DFT results

Formula	Space group	Theory	Result	experiment
Pd₇CuAu₄	P-1	DFT-r2SCAN	energy above hull (E_hull) 18 meV per atom; cohesion energy 3.93 eV atom⁻¹; DOS(E_F) 0.84 per eV per atom; unenhanced Sommerfeld coefficient γ 23.8 mJ/(mol K²); calculated density 14.21 g/cm^3; formation enthalpy with spin-orbit coupling -0.086 eV atom⁻¹	-
Dy₇Co₄InGe₁₂	P4/m	DFT-r2SCAN	energy above hull (E_hull) 0.0 meV per atom; DOS(E_F) 0.42 per eV per atom; unenhanced Sommerfeld coefficient γ 24.0 mJ/(mol K²); calculated density 8.84 g/cm^3	-
Sc₂Pt₂GaAl₃	Cm	DFT-r2SCAN	energy above hull (E_hull) 25 meV per atom; cohesion energy 5.16 eV atom⁻¹; DOS(E_F) 0.36 per eV per atom; unenhanced Sommerfeld coefficient γ 6.80 mJ/(mol K²); calculated density 7.63 g/cm^3; formation enthalpy with spin-orbit coupling -1.022 eV atom⁻¹	-
Sc3Fe2Ge4	P-1	DFT-r2SCAN	energy above hull (E_hull) 42 meV per atom; cohesion energy 4.69 eV atom⁻¹; DOS(E_F) 0.40 per eV per atom; unenhanced Sommerfeld coefficient γ 8.55 mJ/(mol K²); calculated density 5.77 g/cm^3	-
Zr2Cr2Ge2C	C2/m	DFT-r2SCAN	energy above hull (E_hull) 69 meV per atom; cohesion energy 5.31 eV atom⁻¹; DOS(E_F) 0.60 per eV per atom; unenhanced Sommerfeld coefficient γ 9.87 mJ/(mol K²); calculated density 6.92 g/cm^3	-
WPd₂Au	P4/mmm	DFT-r2SCAN	energy above hull (E_hull) 26 meV per atom; cohesion energy 4.96 eV atom⁻¹; DOS(E_F) 0.48 per eV per atom; unenhanced Sommerfeld coefficient γ 4.56 mJ/(mol K²); calculated density 15.76 g/cm^3; formation enthalpy with spin-orbit coupling -0.054 eV atom⁻¹	-
Ba₃Pt₂Zn₄	C2/m	DFT-r2SCAN	energy above hull (E_hull) 37 meV per atom; cohesion energy 3.14 eV atom⁻¹; DOS(E_F) 0.67 per eV per atom; unenhanced Sommerfeld coefficient γ 14.31 mJ/(mol K²); calculated density 7.33 g/cm^3; formation enthalpy with spin-orbit coupling -0.522 eV atom⁻¹	-
In2GaSn2	C2/m	DFT-r2SCAN	energy above hull (E_hull) 131 meV per atom; cohesion energy 2.70 eV atom⁻¹; DOS(E_F) 0.46 per eV per atom; unenhanced Sommerfeld coefficient γ 5.45 mJ/(mol K²); calculated density 7.09 g/cm^3; formation enthalpy with spin-orbit coupling 0.133 eV atom⁻¹	-
Pd₈In₂Bi	C2/m	DFT-r2SCAN	energy above hull (E_hull) 52 meV per atom; cohesion energy 4.02 eV atom⁻¹; DOS(E_F) 0.47 per eV per atom; unenhanced Sommerfeld coefficient γ 12.2 mJ/(mol K²); calculated density 11.67 g/cm^3; formation enthalpy with spin-orbit coupling -0.369 eV atom⁻¹	-
ZrPt₂Cu₂	C2/m	DFT-r2SCAN	energy above hull (E_hull) 102 meV per atom; cohesion energy 5.58 eV atom⁻¹; DOS(E_F) 0.46 per eV per atom; unenhanced Sommerfeld coefficient γ 5.40 mJ/(mol K²); calculated density 13.5 g/cm^3; formation enthalpy with spin-orbit coupling -0.600 eV atom⁻¹	-
Ag (metallic silver)	R-3m	DFT-r2SCAN	energy above hull (E_hull) 0.0 meV per atom; cohesion energy 2.87 eV atom⁻¹; DOS(E_F) 0.27 per eV per atom; unenhanced Sommerfeld coefficient γ 0.64 mJ/(mol K²); calculated density 10.35 g/cm^3	Ag (Fm-3m): Sommerfeld coefficient = 0.646 mJ/(mol K²) (low-temperature specific heat), density = 10.5 g/cm³ (bulk); Ag (fcc, Fm-3m): cohesive energy = 284.6 kJ/mol
Sr3Ga9Al2	Immm	DFT-r2SCAN	energy above hull (E_hull) 100 meV per atom; cohesion energy 3.10 eV atom⁻¹; DOS(E_F) 0.35 per eV per atom; unenhanced Sommerfeld coefficient γ 11.5 mJ/(mol K²); calculated density 5.33 g/cm^3	-
Sc₂Rh₄InAl	P4/mmm	DFT-r2SCAN	energy above hull (E_hull) 7 meV per atom; cohesion energy 5.51 eV atom⁻¹; DOS(E_F) 0.15 per eV per atom; unenhanced Sommerfeld coefficient γ 2.88 mJ/(mol K²); calculated density 8.58 g/cm^3	-
Ca₂MnPd₄Ge₃	P-4m2	DFT-r2SCAN	energy above hull (E_hull) 50 meV per atom; cohesion energy 4.23 eV atom⁻¹; DOS(E_F) 0.48 per eV per atom; unenhanced Sommerfeld coefficient γ 11.4 mJ/(mol K²); calculated density 6.90 g/cm^3	-
K₂SrCu₃F₁₂	R-3m	DFT-r2SCAN	energy above hull (E_hull) 1 meV per atom; cohesion energy 3.92 eV atom⁻¹; DOS(E_F) 0.22 per eV per atom; unenhanced Sommerfeld coefficient γ 9.2 mJ/(mol K²); calculated density 3.78 g/cm^3	-
Ti₂VSb	P4₂/mmc	DFT-r2SCAN	energy above hull (E_hull) 34 meV per atom; cohesion energy 4.53 eV atom⁻¹; DOS(E_F) 1.07 per eV per atom; unenhanced Sommerfeld coefficient γ 10.12 mJ/(mol K²); calculated density 6.57 g/cm^3; formation enthalpy with spin-orbit coupling -0.378 eV atom⁻¹	-